Ba$_{3}$PbCl$_{4}$F$_{4}$ (P4mm)
functional: DFT-r2SCAN
closest Pb–F contact distance: 2.57 Å
closest Ba–F contact distance: 2.64 Å
closest Pb–Cl contact distance: 3.10 Å
closest Ba–Cl contact distance: 3.20 Å

FrCaH$_{3}$ (Pm$\bar{3}$m)
functional: DFT-r2SCAN
one-dimensional rms displacement of Fr atoms at 0 K: 0.041 Å
one-dimensional rms displacement of Ca atoms at 0 K: 0.054 Å
one-dimensional rms displacement of H atoms at 0 K: 0.161 Å

YO glass (atomic ratio Y:O = 40:60), point defect Yb$_{\mathrm{Y}}$, mean across sites
functional: DFT-HSE06
remark: this method missed its lab check; a learned potential made the glass
vertical defect level above E$_{v}$, charge state -1 to 0: 3.24 eV
E$_{c}$ − E$_{vert}$(-1→0): 1.96 eV

Ni$_{8}$Pt$_{2}$Sb (C2/m)
functional: DFT-r2SCAN
magnetic moment per atom: 0.41 μB per atom

BaNiIr$_{2}$ (R$\bar{3}$m)
functional: DFT-r2SCAN
ε$_{1}$ at 633 nm: -2.8
imaginary dielectric function ε$_{2}$(633 nm): 16

ZnRuGa (Pmmm)
functional: SevenNet-l3i5 (machine-learned potential)
modulus of rigidity (Hill average): 42.82 GPa
isotropic Young's modulus in the Voigt–Reuss–Hill (VRH) scheme: 114.4 GPa
Poisson's ratio (Hill): 0.336
polycrystalline P-wave velocity: 4.840 km s⁻¹
isotropic aggregate V$_{S}$: 2.404 km s⁻¹
θ$_{D}$ from elastic constants: 308.5 K

Cu$_{4}$ZnFeGe$_{2}$S$_{8}$ (Amm2), at T = 300 K
functional: DFT-r2SCAN
median free path ℓ of the phonons that carry heat: 170 nm
median group velocity v$_{g}$ of the heat carriers: 2.7 km s⁻¹
median relaxation time τ of the heat carriers: 60 ps

Sc$_{4}$Co$_{3}$Cu (P4/mmm)
functional: DFT-r2SCAN
Sc 3d electron count per atom (filled states): 2.0
normalized first moment of the occupied Sc 3d projected density of states about E$_{F}$: -1.81 eV
Co 3d electron count per atom (filled states): 7.9
normalized first moment of the occupied Co 3d projected density of states about E$_{F}$: -1.81 eV
Cu 3d electron count per atom (filled states): 9.7
normalized first moment of the occupied Cu 3d projected density of states about E$_{F}$: -3.43 eV